Calculations on Sn4Te3S in Pmn2_1 with r2SCAN+rVV10 yield a band centre from the valence band top (filled shells, Te 5p) of -3.18 eV, an electrons per atom (filled shells, S 3p) of 4.6 and a band centre from the valence band top (filled shells, S 3p) of -3.65 eV.